Computed values

formula	symmetry	method	result
hexagonal Zr5CuPb3	P63/mcm	r²SCAN	volume of the conventional unit cell (Z = 2) 393.5 Å³; volume per atom 21.86 Å³
cubic MgAg2In	Fm-3m	GGA-PBEsol	unit cell volume 292.6 Å³; number of formula units Z 4
SnSi3	P3	GFN1-xTB (tight binding)	volume of the conventional unit cell (12 atoms) 288.6 Å³
tetragonal BaSrHf2O6	P4/mmm	MACE-MPA-0 (machine-learned potential)	unit cell volume 145.2 Å³; number of atoms in the cell 10
orthorhombic Mg2Pt2ZnSi	Ibam	r²SCAN	unit-cell volume 399.8 Å³; number of atoms in the cell 24
monoclinic C2HgN2S2	P21/c	BEEF-vdW	cell volume 318.6 Å³; number of atoms in the cell 14
monoclinic MgBe2S3	Cc	r²SCAN	unit-cell volume (24 atoms) 404.9 Å³
hexagonal Sc4SbTe3	P63/mmc	r²SCAN	volume of the conventional unit cell (Z = 2) 410.7 Å³; volume per atom 25.67 Å³
hexagonal Ni3Sb	P63/mmc	HSE	volume of the conventional unit cell 99.67 Å³; number of formula units Z 2
purple plague (AuAl2)	Fm-3m	PET-OMAD-S (machine-learned potential)	cell volume V 216.5 Å³; number of formula units Z 4
orthorhombic InGaTe3	Cmc21	HSE06+D3(BJ)	cell volume 605.3 Å³; number of atoms in the cell 20
tetragonal Mg2CdZnO4	P4/mmm	MACE-MPA-0 (machine-learned potential)	unit-cell volume 88.26 Å³; number of formula units Z 1; volume per atom 11.03 Å³
monoclinic TaAl	C2/m	GGA-PBEsol	unit cell volume (Z = 4) 133.1 Å³
Ti2Co	I4/mcm	MACE-MPA-0 (machine-learned potential)	unit cell volume 176.2 Å³; number of formula units Z 4
trigonal ReZn	P-3m1	r²SCAN	volume of the conventional unit cell (8 atoms) 115.3 Å³
Co3Pd2	P4/mmm	r²SCAN+rVV10	unit cell volume (Z = 2) 125.2 Å³
Ag5HF4	R-3m	r²SCAN	unit cell volume (hexagonal axes) 403.4 Å³; number of atoms in the cell 30
hexagonal VSn2	P6422	PET-OMat-S (machine-learned potential)	unit cell volume (9 atoms) 178.3 Å³
BeAu	Pm-3m	GGA-PBEsol	unit-cell volume (2 atoms) 25.10 Å³
hexagonal Y3IrGa3Ge2	P-62m	r²SCAN	unit cell volume 176.4 Å³; number of atoms in the cell 9; volume per atom 19.60 Å³
trigonal ZnS	P3m1	GGA-PBEsol	unit cell volume (28 atoms) 538.0 Å³; volume per atom 19.21 Å³
tetragonal GdAg2	I4/mmm	HSE	unit-cell volume (6 atoms) 133.5 Å³; volume per atom 22.25 Å³
cubic P2O3	Fd-3m	rev-vdW-DF2	unit cell volume (Z = 16) 1328 Å³
monoclinic GaAl2BN4	Cm	PET-MAD-S 1.6+D3(BJ) (machine-learned potential)	unit cell volume 149.1 Å³; number of formula units Z 2
ZrNbN2	P4/mmm	r²SCAN	volume of the conventional unit cell (4 atoms) 45.53 Å³
BaCa2Ta3O9	P-3m1	SevenNet-l3i5 (machine-learned potential)	volume of the conventional unit cell (15 atoms) 201.7 Å³
tetragonal VPdGa2	P4/mmm	r²SCAN-L	volume of the unit cell 57.21 Å³; number of formula units Z 1
monoclinic LiNi3O4	C2/m	r²SCAN+U	cell volume (16 atoms) 141.3 Å³
monoclinic TaVMo8Ge3Si3	C2	GGA-PBE	cell volume V 474.5 Å³; number of atoms in the cell 32
cubic PbHfO3	Pm-3m	GGA-PBE	unit-cell volume 71.71 Å³; number of atoms in the cell 5; volume per atom 14.34 Å³
orthorhombic NbMo	Cmmm	rSCAN	unit cell volume (Z = 2) 67.08 Å³
C6H4F4Br2Bi2	P-1	r²SCAN+D3(BJ)	unit cell volume 315.4 Å³; number of formula units Z 1